HSE06 run on CrCuHfSe₄ (Imma) finished: computed minimum direct band gap = 0.73 eV
HSE06 run on CdTb₂Te₄ (Fd3̄m) (remark: 4f levels left out) finished: computed minimum direct band gap = 0.57 eV
HSE06 run on N₂ScV (P6₃/mmc) finished: computed minimum direct band gap = 0.58 eV, computed Eg^SOC = 0.55 eV, computed Eg^dir (with SOC) = 0.55 eV
HSE06 run on CaEuSb (I4/mmm) finished: computed minimum direct band gap = 0.62 eV
HSE06 run on CaSc₂Se₄ (Fd3̄m) finished: computed minimum direct band gap = 2.61 eV, computed Eg^SOC = 2.47 eV, computed Eg^dir (with SOC) = 2.47 eV
HSE06 run on NaSbO2 (C2/c) finished: computed minimum direct band gap = 2.38 eV, computed Eg^SOC = 2.33 eV, computed Eg^dir (with SOC) = 2.39 eV
HSE06 run on AuCaCo₂Cu₂Ge₂O₁₂ (Pnnn) finished: computed minimum direct band gap = 1.54 eV
r2SCAN+rVV10 run on AgCsTe (R3m) finished: computed minimum direct band gap = 0.94 eV
HSE06 run on CaSe2O5 (Pbcn) finished: computed minimum direct band gap = 4.83 eV, computed Eg^SOC = 4.82 eV
HSE06 run on AlBiNi₂Zr₂ (I4̄2d) finished: computed minimum direct band gap = 0.67 eV, computed Eg^SOC = 0.67 eV, computed Eg^dir (with SOC) = 0.67 eV
r2SCAN+rVV10 run on Cs2MgTe2 (Pnnm) finished: computed minimum direct band gap = 2.30 eV
r2SCAN+D4 run on CdP4 (P21/c) finished: computed minimum direct band gap = 0.73 eV [measured: band gap 1.0 eV (monoclinic)]
HSE06 run on BaKS₄Ta (P2₁/m) finished: computed minimum direct band gap = 3.47 eV, computed Eg^SOC = 3.47 eV, computed Eg^dir (with SOC) = 3.47 eV
r2SCAN+rVV10 run on As₄BeCaSn₂ (I4̄) finished: computed minimum direct band gap = 0.66 eV
HSE06 run on YAgO2 (P63/mmc) finished: computed minimum direct band gap = 4.35 eV, computed Eg^SOC = 3.82 eV
HSE06 run on MgO₉Os₂Sr₃ (P3̄m1) finished: computed minimum direct band gap = 2.51 eV
HSE06 run on Ag2CdGeTe4 (I-42m) finished: computed minimum direct band gap = 0.56 eV, computed Eg^SOC = 0.31 eV, computed Eg^dir (with SOC) = 0.31 eV
r2SCAN+U run on Li3Ni5OF11 (P1) finished: computed minimum direct band gap = 3.24 eV
r2SCAN run on MoO₅Sr₂ (P4mm) finished: computed minimum direct band gap = 3.15 eV
r2SCAN+rVV10 run on C₆H₁₀N₆O₄ (P1̄) finished: computed minimum direct band gap = 4.73 eV
HSE06 run on Ag₃Cs₃Sb₂ (R3̄m) finished: computed minimum direct band gap = 1.97 eV, computed Eg^SOC = 1.74 eV, computed Eg^dir (with SOC) = 1.96 eV
r2SCAN+rVV10 run on C₁₀H₆CrO₅ (P1̄) finished: computed minimum direct band gap = 2.54 eV
HSE06 run on In₂Mg₂S₅ (P3̄m1) finished: computed minimum direct band gap = 2.16 eV, computed Eg^SOC = 2.14 eV
HSE06 run on C10H6B2N4F4 (C2/m) finished: computed minimum direct band gap = 4.89 eV, computed Eg^SOC = 4.84 eV
HSE06 run on AcNpO₅ (Immm) finished: computed minimum direct band gap = 3.11 eV, computed Eg^SOC = 2.44 eV, computed Eg^dir (with SOC) = 2.68 eV
PBEsol run on As₈Ga₅InLi₂Zn₂ (Pmm2) finished: computed minimum direct band gap = 0.10 eV
HSE06 run on Cs6H5F (C2/m) finished: computed minimum direct band gap = 3.52 eV, computed Eg^SOC = 3.52 eV
r2SCAN+rVV10 run on BiCdFSr (P4/nmm) finished: computed minimum direct band gap = 0.90 eV, computed Eg^SOC = 0.34 eV
HSE06 run on AgAsCl₆Rb₂ (Fm3̄m) finished: computed minimum direct band gap = 3.22 eV, computed Eg^SOC = 1.97 eV
HSE06 run on Ba₂BiInO₆ (Pn3̄) finished: computed minimum direct band gap = 1.12 eV, computed Eg^SOC = 1.12 eV, computed Eg^dir (with SOC) = 1.12 eV
r2SCAN run on LaLi₂O₂PuSe₂ (P4mm) finished: computed minimum direct band gap = 0.67 eV, computed Eg^SOC = 0.34 eV
HSE06 run on C₃H₅LiO₄ (P2₁/c) finished: computed minimum direct band gap = 6.89 eV, computed Eg^SOC = 6.85 eV